Simulation summary

According to r2SCAN+D3(BJ), Zn₃Bi₂S₂Cl₈ in #12 has a mean distance from the Zn site to its 2 nearest neighbours of 2.259 Å.